DFT results

Formula; Symmetry; Functional; Result
TmCo2Ge2; I4/mmm; DFT-r2SCAN; bulk modulus 117 GPa
Bi8Se7; P-3m1; r2SCAN+rVV10; states at the Fermi level 0.058 per eV per atom